## Ti2Pb in P6_3/mmc, no. 194
LDA results
unit cell volume: 107.1 Å³
number of formula units Z: 2